Simulation summary

hexagonal Ba$_{3}$As$_{2}$P (P$\bar{6}$2m)
functional: r²SCAN+rVV10 and r²SCAN
strongest Raman line: 218 cm-1
strongest Raman line percent of area: 32
strongest Raman line efficiency: 2400 ×10⁻⁹ per cm per sr
total Raman efficiency: 7400 ×10⁻⁹ per cm per sr
mean electronic permittivity: 7.31

orthorhombic Mg$_{3}$Rb$_{4}$H$_{10}$ (Cmce)
functional: r2SCAN meta-GGA
mean phonon frequency (Rb): 74 cm-1
mean phonon frequency (Mg): 244 cm-1
mean phonon frequency (H): 831 cm-1

TiTa2GeC2 (P63mc)
functional: r2SCAN meta-GGA
calculated band gap: 0.00 eV

monoclinic ordered NbSe$_{0.75}$S$_{1.25}$ (Cm), Cm order with 58% unlike pairs
functional: r2SCAN meta-GGA
density of states within about 0.4 eV of the Fermi level: 0.518 states/eV per atom

monoclinic ZnCd$_{3}$S$_{3}$Te (Cm)
functional: GGA-PBEsol
volume: 25.4 Å³ per atom

InTaO4 (Pnc2)
functional: r2SCAN meta-GGA
field gradient Vzz (In): -7.05 ×10²¹ V/m²
field gradient's asymmetry (In): 0.76
quadrupole coupling size (In): 132 MHz
highest NQR line (In): 20.9 MHz
field gradient Vzz (Ta): -24.8 ×10²¹ V/m²
field gradient's asymmetry (Ta): 0.72

rhombohedral ZnCuNiY (R3m)
functional: r2SCAN meta-GGA
bulk modulus: 92 GPa

tetragonal HfSiO$_{4}$ (I4$_{1}$/amd), +4.5% shear strain between [110] and [001]
functional: HSE06 hybrid DFT
calculated band gap: 6.70 eV
experiment: unstrained HfSiO4 (amorphous): band gap = 6.0 eV

monoclinic PtTi$_{2}$HfSe$_{8}$ (P2/m), +3.6% shear strain between [100] and [010]
functional: DFT-LDA
calculated band gap: 0.00 eV

triclinic SrBiO$_{5}$As (P$\bar{1}$)
functional: r2SCAN meta-GGA
nearest neighbours (As–O): 1.68 Å
nearest neighbours (Bi–O): 2.10 Å
nearest neighbours (Sr–O): 2.51 Å

Ni$_{16}$Sc$_{6}$Si$_{7}$ G-phase
functional: r2SCAN meta-GGA
width of the hyperbolic range of photon energy: 0.00 eV
chroma C*: 4
lightness L*: 77
redness a*: 2
yellowness b*: 3
least plasma energy over polarisations: 2.78 eV

monoclinic Zn$_{2}$RuMg$_{8}$ (C2/m)
functional: r2SCAN meta-GGA
electrons per atom (filled shells, Ru 4d): 8.3
band centre from the Fermi level (filled shells, Ru 4d): -1.48 eV
electrons per atom (filled shells, Zn 3d): 10
band centre from the Fermi level (filled shells, Zn 3d): -7.55 eV

orthorhombic Hf$_{4}$Sr$_{23}$GeO$_{32}$ (Cmmm), no spin
functional: r2SCAN meta-GGA
formation energy: -3.09 eV per atom

tetragonal Pt$_{8}$Ti (I4/mmm)
functional: PBEsol+SOC
resistivity at 300 K (a): 18 μΩ cm
resistivity at 300 K (c): 15 μΩ cm

orthorhombic NbTaSc$_{2}$O$_{8}$ (Pnc2), at 8 GPa
functional: HSE06 hybrid DFT
calculated smallest direct gap: 4.715 eV

tetragonal ordered Mg$_{0.5}$Zn$_{0.5}$Se (I$\bar{4}$2d), negative charge carriers (e⁻)
functional: HSE06+SOC
Seebeck coefficient at 900 K (doping 1e+18 per cm³): -416 μV/K
Seebeck coefficient at 900 K (doping 1e+19 per cm³): -226 μV/K
Seebeck coefficient at 900 K (doping 1e+20 per cm³): -80 μV/K